[MACE-MPA-0 (machine-learned potential)] TiW2Mo2C5 in P3m1: volume of the conventional unit cell = 103.6 Å³, number of formula units Z = 1
[r2SCAN+rVV10+SOC] Hf3Ti2SSe9 in P3m1: volume of the conventional unit cell = 355.4 Å³, number of formula units Z = 1, volume per atom = 23.69 Å³
[PET-OMat-S (machine-learned potential)] spinel MnCr2S4 in Fd-3m (remark: not the ground state): volume of the conventional unit cell (56 atoms) = 1038 Å³, volume per atom = 18.53 Å³
[r2SCAN meta-GGA] Ca2 Pt1 Si2 in C2/m: volume of the conventional unit cell = 413.4 Å³, number of atoms in the cell = 20
[r2SCAN+U] Lu2 Ni1 O4 in P-1: volume of the conventional unit cell = 265.4 Å³, number of atoms in the cell = 21
[SevenNet-l3i5 (machine-learned potential)] Cd2 Mg1 Sn1 in P4/mmm: volume of the conventional unit cell (Z = 1) = 95.17 Å³
[PBE0] α-TeO2: volume of the conventional unit cell = 183.6 Å³, number of formula units Z = 4
[r2SCAN meta-GGA] boron subarsenide (B6As): volume of the conventional unit cell (hexagonal axes) = 387.2 Å³, number of atoms in the cell = 42